Computed values

[MACE-MPA-0 (machine-learned potential)] PtZnAl (space group F-43m, no. 216): unit cell volume (Z = 4) = 210.4 Å³
[DFT (PBEsol)] FeNi2 (space group Pmmm): unit cell volume = 63.89 Å³, number of atoms in the cell = 6
[DFT (PBEsol)] IrAl3 (space group Cmcm, no. 63): unit cell volume = 239.1 Å³, number of formula units Z = 4
[optB86b-vdW] Co2Zn3 (space group I4/mmm): unit cell volume (Z = 2) = 120.6 Å³, volume per atom = 12.06 Å³
[LDA+SOC] Ca2IrZn6 (space group P-3m1, no. 164): conventional cell volume = 149.6 Å³, number of formula units Z = 1, volume per atom = 16.62 Å³
[r2SCANh] CdZnTe2 (space group I-42d, no. 122): unit cell volume = 506.1 Å³, number of formula units Z = 4
[DFT-LDA] B2 KBr: unit cell volume = 56.34 Å³, number of atoms in the cell = 2
[DFT (PBEsol)] BaWSe4 (space group I41/a, no. 88): cell volume V (Z = 4) = 745.4 Å³
[vdW-DF-cx] MgZn3O4 (space group Cmmm): unit cell volume = 156.6 Å³, number of formula units Z = 2
[r2SCAN+rVV10] Ba2BiSb2 (space group Immm, no. 71): cell volume = 365.7 Å³, number of formula units Z = 2
[SevenNet-0 (machine-learned potential)] PdNiInSb (space group P4mm, no. 99): cell volume = 74.34 Å³, number of atoms in the cell = 4
[r2SCAN+U+rVV10] K3MnIn3Br8 (space group R-3m, no. 166): unit-cell volume (hexagonal axes, Z = 3) = 1637 Å³, volume per atom = 36.38 Å³